CsLaS2 [R-3m], CB electrons
functional: r²SCAN+SOC
thermoelectric power at 600 K and a carrier density of 1e+18 cm⁻³: -626 μV K⁻¹
thermoelectric power at 600 K and a carrier density of 1e+19 cm⁻³: -428 μV K⁻¹
thermoelectric power at 600 K and a carrier density of 1e+20 cm⁻³: -236 μV K⁻¹
thermoelectric power at 600 K and a carrier density of 1e+21 cm⁻³: -81 μV K⁻¹

Tl2Sn2S3 [C2/c]
functional: r²SCAN+rVV10
theoretical Eg^dir: 1.10 eV

Ba3W2O9 [R-3c]
functional: DFT-r2SCAN
a-axis CTE at 300 K: 14.2 10⁻⁶/K
αb (300 K): 14.2 10⁻⁶/K
αc(300 K): 28.0 10⁻⁶/K

NdSmO2(O2) [Cm]
functional: DFT-r2SCAN
energy offset between the first and second valence bands: 0.46 eV

LiHf3N4 [Pm-3m]
functional: G₀W₀@r²SCAN
inelastic lifetime τ of 2 eV electrons in the G0W0 approximation: 7.3 fs
G0W0 electron inelastic mean free path at 2 eV: 7.9 nm
G0W0 electron inelastic mean free path at 5 eV: 1.4 nm
hot-hole lifetime at 2 eV (G0W0): 15.7 fs
inelastic mean free path (IMFP) of 2 eV holes from G₀W₀: 5.5 nm

AgSn2 [I4/mcm]
functional: DFT-r2SCAN
plasma energy: 7.02 eV
RMS Fermi velocity: 10.7 ×10⁵ m/s
ρ·λ: 11.3 ×10⁻¹⁶ Ω m²
ωp,min: 6.89 eV
maximum plasma frequency: 7.29 eV
ρ0λ along the best axis: 10.7 ×10⁻¹⁶ Ω m²

Ga4GeSb2Te [I-4], temperature: 300, grain: 20
functional: DFT-HSE06
lattice thermal conductivity along the most conductive direction at 300 K from the Boltzmann transport equation with HSE06: 13.56 W/(m K)
HSE06-BTE average κ_lat at 300 K with no isotope scattering: 13.07 W/(m K)
fractional four-phonon scattering rate Γ4/Γ_tot of heat-carrying phonons at 300 K from the HSE06 Boltzmann transport equation (BTE): 9.6 %
phonon mean free path at 50% cumulative lattice thermal conductivity at 300 K (BTE, HSE06): 130.6 nm
a-axis lattice thermal conductivity at 300 K (BTE, HSE06): 13.56 W/(m K)
HSE06 phonon thermal conductivity in the b direction at 300 K from Boltzmann transport theory: 13.56 W/(m K)

KLi3Np2S6 [C2/m]
functional: r²SCAN shifted to the HSE06 gap
theoretical offset of the absorption onset above the band gap: 0.13 eV
energy at which direct absorption first reaches 10 per micrometre: 3.15 eV
direct optical absorption coefficient α at λ = 589 nm: 0.00 per μm
ideal solar cell efficiency for a 0.5 μm thick absorber with direct absorption only: 16.6 %

BaCdPCl [R3m]
functional: TM
average volume per atom: 28 Å^3/atom

LiMnInCl4 [P21/m]
functional: r²SCAN+U+rVV10
⟨q_Bader⟩(Li): 0.89 e
⟨q_Bader⟩(Mn): 1.46 e
⟨q_Bader⟩(In): 0.81 e
⟨q_Bader⟩(Cl): -0.79 e

P-3m1 Ag2F(01-11) on Fm-3m TaN(100)
functional: r²SCAN+rVV10
W_sep: 2.42 J m⁻²
d_min (film–substrate): 2.02 angstrom
contact potential difference (CPD): 1.53 eV

Al2In2NPAs2 [Aem2]
functional: DFT-r2SCAN
ΔEf: -0.5 eV/atom